Calculated properties

Cu2IrTi (P4mm, tetragonal), in the unit cell of TiCu2Al by TM → D(E) averaged from about 0.2 eV below to about 0.2 eV above EF 0.774 states/eV per atom, ⟨vF⟩ 3.017 10⁵ m/s
Al2PtRu3Ti2 (I-4m2, tetragonal) by r2SCAN+SOC → D(E) averaged from about 0.2 eV below to about 0.2 eV above EF 0.062 states/eV per atom